First-principles data

YbPtSi (Pnma) by r²SCAN => modulus of elasticity in shear 51.0 GPa, modulus of elasticity in tension 135 GPa, Poisson's ratio 0.32, ρ 12 g/cm³, inverse volume compressibility 124 GPa, universal anisotropic index 0.27
BaCoRuGe2 (I-4m2) by r²SCAN => modulus of elasticity in shear 43.0 GPa, modulus of elasticity in tension 106 GPa, Poisson's ratio 0.23, ρ 7.19 g/cm³, inverse volume compressibility 58.9 GPa, universal anisotropic index 1.1
Y₄Ga₆Al₇ (Im3̄m) by r²SCAN => modulus of elasticity in shear 35.5 GPa, modulus of elasticity in tension 92.6 GPa, Poisson's ratio 0.31, ρ 4.95 g/cm³, inverse volume compressibility 79.3 GPa, universal anisotropic index 0.36
CsAl(NH₂)₄ (P4/n) by r2SCAN+rVV10 => modulus of elasticity in shear 12.0 GPa, modulus of elasticity in tension 30.0 GPa, Poisson's ratio 0.25, ρ 2.61 g/cm³, inverse volume compressibility 19.7 GPa, universal anisotropic index 0.31
NaTa2Se (P4/nmm), no spin by r²SCAN => modulus of elasticity in shear 24.4 GPa, modulus of elasticity in tension 64 GPa
cubic Lu₂O₃ by r²SCAN => modulus of elasticity in shear 75 GPa, modulus of elasticity in tension 195 GPa; vs experimental value: shear modulus = 69.31 GPa (Mn2O3 type, polycrystal, 293 K, 96% dense, resonance), Young's modulus = 178 GPa (ceramic)
La₄Ga₂Ge₅ (P2/m) by r²SCAN => modulus of elasticity in shear 48.7 GPa, modulus of elasticity in tension 119 GPa, Poisson's ratio 0.22, ρ 6.52 g/cm³, inverse volume compressibility 71.9 GPa, universal anisotropic index 0.17
Ba₆PtTi₂O₁₁ (Immm) by r2SCAN+rVV10 => modulus of elasticity in shear 55 GPa, modulus of elasticity in tension 143 GPa